Cu–0.42 at.% Zr alloy (30 nm grain size, Σ5(310) GBs) by PBE activation and segregation energies in a Korhonen-type stress, solute and void model → log₁₀ of the time to failure in hours 6.26
Cu–0.1 at.% Zr alloy (130 nm grain size, Σ5(310) GBs) by PBE activation and segregation energies in a Korhonen-type stress, solute and void model → log₁₀ of the time to failure in hours 6.39
Cu with 0.15% Y, 90 nm grains and Σ5(310) boundaries by PBE activation and segregation energies in a Korhonen-type stress, solute and void model → log₁₀ of the time to failure in hours 3.27
copper alloyed with 0.14% tin (Σ5(100) twist GBs, grain size d = 100 nm) by PBE activation and segregation energies in a Korhonen-type stress, solute and void model → log₁₀ of the time to failure in hours 2.72